DFT results

Task: estimate the DFT-HSE06 result for MnGaO3 (Pmma).
Answer: net moment 0.00 μB per atom

Task: estimate the DFT-r2SCAN result for Cs3K2UO6 (C2/m).
Answer: magnetisation 0.046 T and spin polarisation at Fermi level -99 %

Q: What does PBEsol + SOC give for PtSi (I4/mcm)?
A: The resistivity at 300 K (a) is 42 μΩ cm and the resistivity at 300 K (c) is 13 μΩ cm.
As measured, PtSi (Pnma) has a resistivity of 35 μΩ cm.

Q: What does r2SCAN+rVV10 give for BaCaTe2 (C2/m)?
A: The mean Bader charge (Ba) is 1.39 e, the mean Bader charge (Ca) is 1.50 e and the mean Bader charge (Te) is -1.44 e.

Q: What does MACE-MPA-0 (machine-learned potential) give for Ir2NiCuAl4 (Cmmm)?
A: The energy of formation is -0.69 eV per atom.

Task: estimate the DFT-r2SCAN result for Sc5Zn2Bi (I4/mcm).
Answer: field gradient Vzz (Zn) -4.45 ×10²¹ V/m², field gradient's asymmetry (Zn) 0.50, quadrupole coupling size (Zn) 13.1 MHz, highest NQR line (Zn) 3.77 MHz, field gradient Vzz (Bi) -12.9 ×10²¹ V/m² and field gradient's asymmetry (Bi) 0.00

Task: estimate the PET-OMAD-S (machine-learned potential) result for Ga7NAs6 (I-4m2).
Answer: elastic constant C44 51.66 GPa, Poisson's ratio (Hill average) 0.268, Vickers hardness (empirical estimate) 6.074 GPa, longitudinal speed of sound in a polycrystal 4.825 km/s, transverse speed of sound in a polycrystal 2.717 km/s and elastic Debye temperature 327.7 K

Task: estimate the HSE06 + SOC result for Bi2TeI (R-3m).
Answer: undoped carriers of each sign (300 K) 5.7e+19 per cm³, undoped carriers of each sign (600 K) 1.1e+20 per cm³ and undoped carriers of each sign (900 K) 1.6e+20 per cm³

Q: What does vdW-DF-cx give for the ScMoO2 (11-20) surface (R-3m) (6.0 Å film) (remark: doubtful: it includes the strain energy of another functional's geometry)?
A: The surface energy is 0.63 J/m².

Q: What does DFT-r2SCAN give for Fe2AsTe3 (Pm)?
A: The elastic constant (C44) is 59.6 GPa, the elastic constant (C55) is 91.4 GPa, the elastic constant (C66) is 75.5 GPa, the elastic constant (C15) is -1.7 GPa, the elastic constant (C25) is 4.4 GPa and the elastic constant (C35) is -9.6 GPa.

Q: What does DFT-r2SCAN give for Al2SbAs (I-42d) (carriers: holes, per-atom: 0.05)?
A: The superconducting temperature with 0.05 holes per atom in r2SCAN is 0.2 K, the superconducting temperature by anisotropic theory with 0.05 holes per atom in r2SCAN is 0.2 K, the electron-phonon coupling λ with 0.05 holes per atom in r2SCAN is 0.34 and the logarithmic mean energy of the phonons that couple with 0.05 holes per atom in r2SCAN is 17.0 meV.

Task: estimate the r2SCAN+U result for Ruddlesden-Popper Ca2MnO4 (I41/acd) (at 300 K).
Answer: lattice thermal conductivity 3.7 W/(m K), isotopically pure lattice thermal conductivity 3.7 W/(m K), lattice thermal conductivity in 100 nm grains 3.2 W/(m K), lattice thermal diffusivity 1.3 mm²/s, isochoric heat capacity 2.81 MJ/(m³ K) and heat capacity weighted anharmonic linewidth percent of frequency 3.7